Simulation summary

Formula  Space group  Method  Remark  Total spin moment per formula unit [μB]
SmIr2Si2  I4/mmm  GGA-PBE  4f moments left out  0.00
Hf3O4  P-6m2  r2SCAN meta-GGA  the magnetic order is undecided  1.77
tetragonal CrZn3P4  I-42m  r²SCAN+rVV10  -  0.19
orthorhombic HfOBr2  Immm  vdW-DF-cx  -  0.00